DFT results

Calculations on Y₂PuN₃ (C2/m, #12) with r²SCAN yield a volume of 14.8 Å³/atom.
With r2SCAN+rVV10, we obtain for ordered InTe₀.₇₅Se₀.₂₅ (Pmn2₁, #31) a mdh* of 0.80 m0, a valence-band effective DOS at 300 K of 1.8e+19 cm⁻³ and an energy offset between the first and second valence bands of 0.00 eV.
With HISS, we obtain for the Pt₂Ni₈Ga(110) surface (C2/m, #12) (10.4 Å thick) (remark: doubtful: it includes the strain energy of another functional's geometry) a surface formation energy of 1.46 J/m^2.
With r²SCAN, we obtain for T′-lanthanum cuprate a convex hull distance ΔE_hull of 0.0 meV per atom, an energy of cohesion of 6.18 eV atom⁻¹ and a crystal density of 6.69 g/cm3. When La2CuO4 (Cmce) is measured, the density is 7.03 g/cm³ (single crystal, annealed in N2).
With r²SCAN, we obtain for Pd₃PtCu₂ (Cmmm, #65) a heat of formation of -0.08 eV atom⁻¹.
With r²SCAN, we obtain for HfNi₂Al₅ (I4/mmm, #139) a −ΔE for reaction with Mg(s) of 0.00 eV per Mg atom and a first-step magnesium uptake by weight of starting material of 0.0 %.
With r²SCAN, we obtain for a (100)-oriented surface of AlVO₄ (aluminum vanadate) (I4̄, #82) (terminated by half a layer of O over O) a calculated electronic band gap of the surface of 3.34 eV.
With optPBE-vdW, we obtain for Ti₃VMo₂Ru₂N₄ (C2, #5) a near-Fermi-level density of states (DOS, window half-width ≈ 0.4 eV) of 0.685 states/eV per atom and an enthalpy of mixing ΔH_mix from the Imm2 end members Ti₂MoRuN₂ and V₂MoRuN₂ of 6.636 meV per atom.
With r²SCAN, we obtain for the MoRe₃C₂(202̄3) surface (P6̄m2, #187) a surface formation energy of 3.72 J/m^2.
With r2SCAN+rVV10, we obtain for Cr2Ge3O10 (Cm) a B0 of 257 GPa.
With r²SCAN, we obtain for double perovskite LiLa₂IrO₆ a Pugh ratio (K/G) of 2.07, a longitudinal sound velocity vL of 4.76 km/s, a transverse sound velocity of 2.58 km/s, an average acoustic velocity of 2.88 km/s, a Debye temperature θD of 371 K and a lower limit of lattice thermal conductivity of 1.0 W m⁻¹ K⁻¹.
Calculations on Ca₄PdPt (P4/mmm, #123) with r²SCAN yield a volume-specific absorption cross-section σ_abs/V of a small sphere in H₂O (400–700 nm) of 45 μm²/μm³ and a volume-specific absorption cross-section σ_abs/V of a small sphere in H₂O (700–1350 nm) of 4.5 μm²/μm³.
Calculations on KBa₂Ti₂H₃O₄ (I4/mmm, #139) with r²SCAN yield a B0 of 65 GPa.
Calculations on a neutral Pd-on-Ga antisite in RhPdGa (I4mm) (27-atom cell, from the pure elements) with GGA-PBEsol yield a formation enthalpy of 1.77 eV.
With rev-vdW-DF2, we obtain for monoclinic boron sulfide a heat of formation of -0.43 eV atom⁻¹. As measured, B2S3 (P21/c) has a formation enthalpy of -252.3 kJ/mol, or -0.523 eV/atom (monoclinic, 298 K).
Calculations on TlSrNbS₄ (P2₁/m, #11) with r2SCAN+rVV10 yield an electron DOS mass mde of 1.4 m0, a Nc at 300 K of 4.2e+19 cm⁻³, a ΔE to next CB of 0.22 eV, a mh* of 1.4 m0, a mdh* of 3.4 m0 and a valence-band effective DOS at 300 K of 1.6e+20 cm⁻³.